Simulation summary

formula, symmetry, theory, result
α-MgCl2, R-3m, r2SCAN+rVV10, conduction-band effective mass parallel to the ab plane 0.36 m₀; me* along c 0.45 m₀
CoF6LiTl, "P42nm, No. 102", r2SCAN+U, conduction-band effective mass parallel to the ab plane 0.69 m₀; me* along c 0.65 m₀
CuFr2MnS4, "Fddd, No. 70", r2SCAN+rVV10, electron effective mass along [010] 0.71 m₀; electron effective mass along a 1.5 m₀; me* along c 1.9 m₀
NiB12H12, C2/c, r2SCAN+rVV10, electron mass 2° off the a-axis 2.1 m₀; electron effective mass at 2° from c* 37 m₀
O8Sr2Ti3, "C2/m, No. 12", DFT (r2SCAN), electron effective mass along [010] 1.2 m₀; electron effective mass at 6° from the c axis 4.0 m₀; me* at 6° from the (100) plane normal 16 m₀
NiFeTeO6, P42nm, r2SCAN+U, conduction-band effective mass parallel to the ab plane 5.6 m₀; me* along c 3.0 m₀
C12H17PS3, P21, r2SCAN+rVV10, electron effective mass along [010] 2.4 m₀; electron effective mass along a 3.0 m₀
α-Mg2O7V2, -, DFT (r2SCAN), me* along c 27 m₀; electron effective mass along [010] 29 m₀
AlO8S2Tl, "P-3m1, No. 164", DFT (r2SCAN), conduction-band effective mass parallel to the ab plane 0.74 m₀; me* along c 0.93 m₀
MoS4Se2W2, "P-6m2, No. 187", r2SCAN+rVV10, conduction-band effective mass parallel to the ab plane 0.31 m₀; me* along c 11 m₀
NaNi2(SeO4)2(OH)·H2O, "Cm, No. 8", r2SCAN+U, me* at 10° from [10−1] 0.57 m₀; electron effective mass along [010] 0.61 m₀; [101]-direction electron mass 0.65 m₀
BaMnMoO6, "P312, No. 149", r2SCAN+U, conduction-band effective mass parallel to the ab plane 2.5 m₀
BaPbSe2, "Pmm2, No. 25", r2SCAN+rVV10, me* along c 0.20 m₀; electron effective mass along a 0.22 m₀; electron effective mass along [010] 0.94 m₀
RbCdBr2F, P21/m, r2SCAN+rVV10, electron effective mass along [010] 0.31 m₀; me* at 3° from [10−1] 0.45 m₀; me* at 3° from [101] 0.48 m₀
CdHgO8Re2, "C2/m, No. 12", r2SCAN+rVV10, electron effective mass at 5° from the c axis 2.3 m₀; electron effective mass along [010] 3.5 m₀; me* at 5° from the (100) plane normal 4.8 m₀
KIO4, I41/a, DFT (r2SCAN), conduction-band effective mass parallel to the ab plane 0.79 m₀; me* along c 0.74 m₀
LiSSeV, "P63mc, No. 186", DFT (r2SCAN), conduction-band effective mass parallel to the ab plane 1.7 m₀; me* along c 23 m₀
Li3S8TiY3, "R-3m, No. 166", DFT (r2SCAN), conduction-band effective mass parallel to the ab plane 1.2 m₀; me* along c 6.0 m₀
CoF8Li5, "Cmmm, No. 65", r2SCAN+U, me* along c 14 m₀; electron effective mass along a 14 m₀; electron effective mass along [010] 25 m₀
C15H8Cl4N2O, P-1, r2SCAN+rVV10, electron mass 6° off the a-axis 6.9 m₀; me* at 13° from b 22 m₀
GdRbTe4, "P4/nbm, No. 125", r2SCAN+rVV10, conduction-band effective mass parallel to the ab plane 0.49 m₀; me* along c 7.1 m₀
CrO9P3, "Cc, No. 9", r2SCAN+U, me* at 18° from the (100) plane normal 6.3 m₀; electron effective mass along [010] 18 m₀; electron effective mass at 18° from the c axis 18 m₀
CsHgSmTe3, "Cmcm, No. 63", r2SCAN+rVV10, electron effective mass along a 0.22 m₀; me* along c 0.35 m₀; electron effective mass along [010] 0.55 m₀
Ba2Cu2F12Ga, "P-1, No. 2", DFT (r2SCAN), electron effective mass along a 11 m₀